Crystal & Space group & Case & Functional & Result \\
\hline
orthorhombic CsNaSnO3 & Cmcm & 3d5/2 core orbital of cesium & hybrid DFT (HSE06) & binding energy below the valence band edge 718.40 eV \\
tetragonal SrZrO3 (strontium zirconate) & P4/mbm & 1s core orbital of oxygen & hybrid DFT (HSE06) & binding energy below the valence band edge 526.22 eV \\
hexagonal perovskite barium nickelate & - & 3d5/2 core orbital of barium & r2SCAN+U & binding energy below the valence band edge 776.74 eV \\
ZrSiO4 & I41/amd & Zr 3d5/2 core level & hybrid DFT (HSE06) & binding energy below the valence band edge 178.41 eV \\
BaGe4O9 & P321 & O 1s core level & hybrid DFT (HSE06) & binding energy below the valence band edge 527.13 eV \\
pyrochlore gadolinium titanate & - & 1s core orbital of oxygen & hybrid DFT (HSE06) & binding energy below the valence band edge 526.30 eV \\
MgZn3Se4 & P-43m & Zn 2p core level, reference: zinc, in space group 194 & DFT (r2SCAN) & binding energy below the valence band edge 1021.04 eV; core-level binding energy shift -0.76 eV; initial-state term of the binding energy shift ΔE_B -1.96 eV; BE shift due to core-hole screening 1.20 eV \\
15R-silicon carbide & - & 2p core orbital of silicon, reference: silicon, in space group 227 & DFT (r2SCAN) & binding energy below the valence band edge 99.11 eV; core-level binding energy shift 0.32 eV; initial-state term of the binding energy shift ΔE_B -0.48 eV; BE shift due to core-hole screening 0.80 eV \\
cubic CaTiO3 & Pm-3m & Ca 2p core level, reference: calcium, in space group 225 & DFT (r2SCAN) & binding energy below the valence band edge 345.50 eV; core-level binding energy shift -0.70 eV; initial-state term of the binding energy shift ΔE_B -2.94 eV; BE shift due to core-hole screening 2.24 eV \\
ZrS2 & P63mc & Zr 3d core level, reference: zirconium, in space group 194 & DFT (r2SCAN) & binding energy below the valence band edge 180.32 eV; core-level binding energy shift 1.52 eV; initial-state term of the binding energy shift ΔE_B 0.42 eV; BE shift due to core-hole screening 1.10 eV \\
triclinic InGa3O6 & P-1 & 3d core orbital of indium, reference: indium, in space group 139 & DFT (r2SCAN) & binding energy below the valence band edge 442.42 eV; core-level binding energy shift -1.48 eV; initial-state term of the binding energy shift ΔE_B -3.33 eV; BE shift due to core-hole screening 1.85 eV \\
CdInPS & R3m & In 3d core level, reference: indium, in space group 139 & DFT (r2SCAN) & binding energy below the valence band edge 443.71 eV; core-level binding energy shift -0.19 eV; initial-state term of the binding energy shift ΔE_B -0.93 eV; BE shift due to core-hole screening 0.74 eV \\
monoclinic Ge2SeS & P21/m & 2p core orbital of sulfur, reference: 2H-TaS2, in space group 194 & DFT (r2SCAN) & binding energy below the valence band edge 161.50 eV; core-level binding energy shift 0.69 eV; initial-state term of the binding energy shift ΔE_B 0.62 eV; BE shift due to core-hole screening 0.07 eV \\
tetragonal YOF & P4/nmm & O 1s core level & hybrid DFT (HSE06) & binding energy below the valence band edge 526.10 eV \\
monoclinic Al3BN4 & Cm & 1s core orbital of nitrogen & hybrid DFT (HSE06) & binding energy below the valence band edge 394.26 eV \\
trigonal K2BaMnV2O8 & P-3m1 & 2p3/2 core orbital of vanadium & hybrid DFT (HSE06) & binding energy below the valence band edge 514.50 eV \\